Formula & Symmetry & System & Functional & Remark & Result \\
\hline
rock-salt ScN & Fm3̄m, cubic & +1.5% biaxial strain in the (001) plane & r2SCAN & - & frequency of the lowest Γ-point optical mode (negative values denote imaginary frequencies) 251.6 cm⁻¹ \\
defect chalcopyrite HgGa2S4 & I-4 & - & PBEsol & doubtful & mean nearest-neighbour (NN) spacing 2.322 Å \\